Simulation summary

With r²SCAN, we obtain for MnScO3 (#9) a unit-cell volume (Z = 4) of 217.0 Å³.

With r²SCAN, we obtain for Ta3W2Nb3 (#44) a unit-cell volume of 278.7 Å³ and a number of formula units Z of 2.

Calculations on V3Cr (#12) with vdW-DF2 yield a unit-cell volume (Z = 2) of 108.0 Å³ and a volume per atom of 13.51 Å³.

With r²SCAN, we obtain for half-Heusler LiCaP (#216) a unit cell volume of 273.4 Å³, a number of formula units Z of 4 and a volume per atom of 22.78 Å³.

Calculations on rocksalt titanium monoboride (#225) with GGA-PBE yield a conventional cell volume (Z = 4) of 93.03 Å³ and a volume per atom of 11.63 Å³.

With GGA-PBE, we obtain for aluminium nitride (AlN) a cell volume of 42.52 Å³ and a number of formula units Z of 2.

Calculations on 1T-PtSSe with PBE+D3(BJ) yield a unit cell volume (Z = 1) of 55.06 Å³.

With optB86b-vdW, we obtain for hafnium pentatelluride (HfTe5) (#63) a unit cell volume (24 atoms) of 797.3 Å³.